Calculated properties

At the r2SCAN+rVV10 level, C₆H₁₅N₃OP₂ in P-3 shows a number of electrons in occupied 2p states per C atom of 3.2, a VBM-referenced center of mass of the occupied C 2p partial DOS of -5.73 eV, a number of electrons in occupied 1s states per H atom of 0.7, a VBM-referenced center of mass of the occupied H 1s partial DOS of -5.73 eV, a number of electrons in occupied 3p states per P atom of 2.0 and a VBM-referenced center of mass of the occupied P 3p partial DOS of -4.51 eV.
According to optPBE-vdW, In substituting for Zn in MnZnTi2O6 in R3 (1 in 4) (remark: doubtful: it includes the strain energy of another functional's geometry) has an energy of substitution of 1.2 eV.
According to DFT (LDA), BVO4 in I41/amd has an elastic stiffness coefficient c13 of 183.0 GPa, an elastic stiffness coefficient c33 of 695.8 GPa, an elastic stiffness coefficient c44 of 194.4 GPa, a Poisson's ratio νH in the Hill approximation of 0.241, a polycrystalline longitudinal sound velocity of 11.01 km/s and a vt (polycrystal) of 6.432 km/s.
At the DFT-r2SCAN level, LaY4Ag5 in P4/mmm shows a shear elastic modulus of 27.4 GPa, a Young's modulus of elasticity of 72.5 GPa, a lateral contraction ratio ν of 0.32, a volumetric mass density of 6.99 g cm⁻³, a K of 68.3 GPa and a universal anisotropy factor AU of 0.18.
At the DFT-r2SCAN level, BaPt₆Si₄ in P1 shows a first-neighbor distance r(Pt–Si) of 2.28 angstrom and a first-neighbor distance r(Ba–Pt) of 3.16 angstrom.
According to DFT-r2SCAN, Sr₂Ag₄Zn₃Ga in P-4m2 has a number of electrons in occupied 4p states per Ga atom of 3.0 and a DOS-weighted average of E − EF over occupied Ga 4p states of -2.28 eV.
At the r2SCAN+rVV10 level, an Ibam SiS₂(110)/Pm-3m SrTiO₃(100) stack, lattice match 2 shows a work of separation W_sep of 0.328 J m-2, a shortest interfacial contact distance of 2.83 angstrom and an interfacial dipole of -1.02 eV.
According to DFT-r2SCAN, LaRh₂Ga₂ in I4/mmm has a number of electrons in occupied 5d states per La atom of 2.0, a DOS-weighted average of E − EF over occupied La 5d states of -2.67 eV, a number of electrons in occupied 4f states per La atom of 0.2, a DOS-weighted average of E − EF over occupied La 4f states of -1.93 eV, a number of electrons in occupied 4d states per Rh atom of 8.3 and a DOS-weighted average of E − EF over occupied Rh 4d states of -2.56 eV.
At the PBEsol+DMFT level, Li₂MnSnSe₄ in I-4 (+1.5% biaxial strain in the (001) plane) shows a largest lasting magnetic moment of any d shell in the paramagnetic regime of 4.810 Bohr magnetons and a maximum short-time (τ = 0) d-shell moment of 4.830 Bohr magnetons.
According to optB88-vdW, hafnium germanate (HfGeO₄) in I4₁/a has a formation energy from the elements of -2.8 eV/atom.
At the r2SCAN+U level, Ba₄Mn₂O₇ in Cmce shows a hole mass along the b-axis of 1.3 m0.
According to r2SCAN + SOC, VCr2Ir3 in Cmmm has an anisotropy constant K of 10.7 MJ/m³ and a magnetic anisotropy energy (MAE) of 2.7 meV per magnetic atom.
According to DFT-r2SCAN, the (010) surface plane of Y₃Pd₃InAl₂ in Amm2 (YPdIn termination above Al) has an E_vac − EF of 3.7 eV.
At the r2SCAN+rVV10 level, wurtzite InAs in P63mc shows an As quadrupolar coupling constant CQ (absolute value) of 5.60 MHz and an As NQR frequency ν_NQR (highest line) of 2.80 MHz.
According to DFT-r2SCAN, Y₂NiIrSi₄ in Amm2 has an interband imaginary permittivity ε″ at 3 eV of 11 and an interband imaginary permittivity ε″ at 5 eV of 8.5.
According to r2SCAN+rVV10, Nd(NO₃)(SO₄)·3H₂O in P2₁/m has an elastic tensor component C11 of 44.1 GPa, an elastic tensor component C12 of 29.7 GPa, an elastic tensor component C13 of 21.2 GPa, an elastic tensor component C22 of 124 GPa, an elastic tensor component C23 of 40.0 GPa and an elastic tensor component C33 of 65.2 GPa.
At the DFT-r2SCAN level, HfNbAu in P4/nmm shows an elastic tensor component C11 of 222 GPa, an elastic tensor component C12 of 117 GPa, an elastic tensor component C13 of 126 GPa, an elastic tensor component C33 of 246 GPa, an elastic tensor component C44 of 51.4 GPa and an elastic tensor component C66 of 76.3 GPa.
According to HSE06 + SOC, mobile holes (h⁺) in hafnium pentatelluride (HfTe₅) in Cmcm has a thermopower at 600 K for a doping level of 1e+18 cm⁻³ of -77 μV/K, a thermopower at 600 K for a doping level of 1e+19 cm⁻³ of 4 μV/K and a thermopower at 600 K for a doping level of 1e+20 cm⁻³ of 118 μV/K.
At the r2SCAN+U level, perovskite neodymium manganite (at 300 K) shows a lattice thermal conductivity along the a axis of 5.4 W/m·K, a lattice thermal conductivity along [010] of 8.0 W/m·K and a phonon thermal conductivity parallel to c of 6.2 W/m·K.
At the r2SCAN+rVV10 level, Na₂Ce₂US₆ in C2/m shows a formation energy from the elements of -2.0 eV/atom.
At the DFT-r2SCAN level, Mg6CdZnO8 in P4/mmm (at 300 K) shows an intragrain lattice thermal conductivity along a for a grain size of 100 nm of 6.4 W/m·K, an intragrain lattice thermal conductivity along b for a grain size of 100 nm of 6.4 W/m·K and a lattice thermal conductivity along the c axis within a single 100 nm grain of 5.5 W/m·K.
At the r2SCAN+rVV10 with HSE06 band edges level, I4/mmm Rb₂HgO₂(001) covered by Fm-3m NbN(100) (remark: this method failed a lab check: a barrier's change between two metals on one substrate) shows an electron injection barrier of 2.00 eV and a hole injection barrier of 1.39 eV.
According to r2SCAN+rVV10 shifted to the HSE06 gap, K₄FeP₂S₈ in P-1 has an index of refraction at 589 nm along a principal axis tilted 27° from a of 1.96, an index of refraction at 39° to the b-axis for a wavelength of 589 nm of 2.01 and a refractive index (589 nm, 42° from c) of 2.18.
According to r2SCAN+rVV10, KCaBeBr₅ in C2/c has a calculated E_gap of 5.3 eV.
According to r2SCAN+rVV10, the (001) surface plane of CaY₂Te₂Se₂ in P2/m (half a plane of Ca termination above Te, from the bulk band edges) has a surface ionisation energy of 3.6 eV.
At the HSE06+D3 level, ZrN₂O₆F₂ in P-3m1 (remark: without LO-TO splitting) shows a highest optical phonon frequency at Γ of 1161 1/cm.
According to DFT-r2SCAN, TiSnO₄ in Cm (at 600 K) has a third-order force as a percentage of the second-order force for classical thermal displacements of 20, a percentage of the inverse lifetime of heat-carrying phonons due to four-phonon collisions of 12 and an off-diagonal contribution to lattice thermal conductivity in percent of 22.
At the DFT-r2SCAN level, WRh5Zn4 in P4/mmm shows a real part ε1 of the complex permittivity for 633 nm light of -4.2 and an imaginary part of the relative permittivity at 633 nm of 18.
At the DFT-r2SCAN level, Ti₅Ta₂Mo₅ in C2/m shows a first-neighbor distance r(Ti–Mo) of 2.61 angstrom, a first-neighbor distance r(Ta–Mo) of 2.63 angstrom and a closest Mo–Mo contact distance of 2.65 angstrom.
According to r2SCAN+U, Ba₂FeCmO₆ in Fm-3m has a real part ε1 of the complex permittivity for 633 nm light of -0.54 and an imaginary part of the relative permittivity at 633 nm of 2.8.
According to DFT-r2SCAN, Y4Ta2Si3C3 in C2/c has a principal component of the electric field gradient at the tantalum site of 10.1 ×10²¹ V/m², an EFG asymmetry parameter η at the Ta site of 0.21, a Ta quadrupolar coupling constant CQ (absolute value) of 773 MHz and a Ta NQR frequency ν_NQR (highest line) of 165 MHz.
According to DFT-r2SCAN, LaMg₄Ir₂ in P4₂/mnm has a hyperbolic bandwidth of 0.00 eV and a ⟨ε2^inter⟩ (800–2500 nm) of 41.